First-principles data

Calculations on spinel Sn3N4 (Fd-3m) with DFT-HSE06 yield a volume of the conventional unit cell (56 atoms) of 728.6 Å³.
Calculations on Hg3MoSe2F6 (P-1) with r2SCAN+U yield a unit-cell volume of 226.6 Å³ and a number of formula units Z of 1.
With PET-OMat-S (machine-learned potential), we obtain for wurtzite InP (P63mc) a unit cell volume of 105.8 Å³ and a number of atoms in the cell of 4.
Calculations on Zr2CuB2 (Cmmm) with DFT-PBEsol yield a volume of the unit cell (Z = 2) of 128.7 Å³.
With DFT-r2SCAN, we obtain for Sc4AuGaC2 (#187) a cell volume V of 135.3 Å³ and a number of formula units Z of 1.
With DFT-PBE, we obtain for MgBe2N2 (#164) a unit-cell volume of 38.60 Å³, a number of atoms in the cell of 5 and a volume per atom of 7.720 Å³.
With r2SCAN+SOC, we obtain for CaMgGe (#129) a cell volume of 141.5 Å³ and a number of formula units Z of 2.
With r2SCAN+U+rVV10, we obtain for RuMoCl6 (#5) a cell volume V of 375.4 Å³ and a number of atoms in the cell of 16.
With DFT-PBEsol, we obtain for MgZn2Se3 (Immm) a unit-cell volume of 228.1 Å³ and a number of formula units Z of 2.
With DFT-r2SCAN, we obtain for HfPd2Zn2 (#15) a cell volume of 310.4 Å³ and a number of atoms in the cell of 20.
With r2SCAN+SOC, we obtain for GaAl3P2Bi2 (#160) a volume of the conventional unit cell (hexagonal axes) of 621.6 Å³ and a number of formula units Z of 3.
Calculations on Ti2Ni12Si7 (#147) with DFT-r2SCAN yield a conventional cell volume of 247.6 Å³, a number of formula units Z of 1 and a volume per atom of 11.79 Å³.
Calculations on KCuSe (Cmcm) with DFT-r2SCAN yield a unit cell volume of 411.3 Å³ and a number of formula units Z of 4.
With DFT-PBEsol, we obtain for Mg3Sr (#225) a cell volume (16 atoms) of 441.9 Å³ and a volume per atom of 27.62 Å³.
With CHGNet 0.3.0 (machine-learned potential), we obtain for PbVO3 (P4mm) (remark: doubtful: it relaxed to a cell whose proportions differ from the given one's by over 8%) a conventional cell volume of 73.94 Å³, a number of formula units Z of 1 and a volume per atom of 14.79 Å³.
With rigid-ion Morse (force field), we obtain for LiNbO3-type manganese metastannate (remark: not the ground state) a volume of the conventional unit cell (hexagonal axes) of 354.3 Å³, a number of atoms in the cell of 30 and a volume per atom of 11.81 Å³.
With DFT-PBEsol, we obtain for HfWO4 (#12) a conventional cell volume (Z = 4) of 318.4 Å³ and a volume per atom of 13.26 Å³.
With PET-OMAD-S (machine-learned potential), we obtain for Cd4HgS2TeSe2 (#8) a cell volume V of 558.1 Å³ and a number of formula units Z of 2.
With DFT-HSE06, we obtain for Al9Ga3N2 (#164) a cell volume V of 220.4 Å³, a number of formula units Z of 1 and a volume per atom of 15.74 Å³.
With DFT (LDA), we obtain for ZnCl2 (zinc chloride) (#166) a unit cell volume (hexagonal axes, Z = 3) of 175.3 Å³.
Calculations on HfZr3CN3 (#25) with DFT-PBEsol yield a cell volume V of 95.42 Å³ and a number of formula units Z of 1.
With DFT-r2SCAN, we obtain for Ca4Au4AsP3 (#44) a unit cell volume (24 atoms) of 508.7 Å³.
With DFT-PBE, we obtain for La2Os2Ir3B4 (#69) a conventional cell volume (Z = 4) of 643.7 Å³ and a volume per atom of 14.63 Å³.
Calculations on N3S4Br (Cmcm) with r2SCAN+D4 yield a unit-cell volume (32 atoms) of 718.1 Å³.
With r2SCAN+U, we obtain for CuZnGe2O6 (#15) a unit cell volume (Z = 4) of 444.8 Å³.
With WC, we obtain for Li2TlICl2 (#121) a cell volume of 637.1 Å³ and a number of atoms in the cell of 24.
With r2SCAN+rVV10, we obtain for V2NiSi2 (#71) a unit cell volume of 124.0 Å³ and a number of atoms in the cell of 10.
With DFT-r2SCAN, we obtain for SnSb2O6 (C2/c) a unit-cell volume of 460.2 Å³, a number of atoms in the cell of 36 and a volume per atom of 12.78 Å³.
With DFT-PBEsol, we obtain for Al2Ga2NP3 (#160) a unit cell volume (hexagonal axes) of 433.4 Å³, a number of atoms in the cell of 24 and a volume per atom of 18.06 Å³.
With DFT-HSE06, we obtain for ZrAuIn (P63mc) a unit cell volume of 125.6 Å³ and a number of formula units Z of 2.
Calculations on Cd3Zn4S7 (#160) with HSEsol+SOC yield a volume of the unit cell (hexagonal axes, 42 atoms) of 901.7 Å³.
With DFT-HSE06, we obtain for SrCaRh4Sn4 (#65) a cell volume V of 440.5 Å³, a number of atoms in the cell of 20 and a volume per atom of 22.02 Å³.